r2SCAN+U predicts that Cs2CrH4F10 (P21/c) has a Curie temperature of 0.20 K, a mean-field ordering temperature of 0.27 K, a T_CW of 0.27 K, a magnon energy bandwidth of 0.13 meV, a magnon stiffness of 0.49 meV Å² and an exchange stiffness constant of 0.00 pJ/m.
r2SCAN+U predicts that AgMo2O2(PO4)(P2O7) (P21/c) has a Curie temperature of 5.3 K, a mean-field ordering temperature of 19 K, a T_CW of -20 K and a magnon energy bandwidth of 9.4 meV.